| formula | space group | method | result |
|---|---|---|---|
| CsAcGeSe4 | P21 | r²SCAN | unit-cell volume 482.6 Å³; number of atoms in the cell 14 |
| UBaPO2 | No. 63 | r²SCAN | unit cell volume (20 atoms) 416.2 Å³; volume per atom 20.81 Å³ |
| Au13Cu2Ni | No. 139 | r²SCAN | cell volume V (Z = 2) 526.1 Å³; volume per atom 16.44 Å³ |
| TaSr6S8 | No. 225 | SOGGA | volume of the conventional unit cell (Z = 4) 1601 Å³ |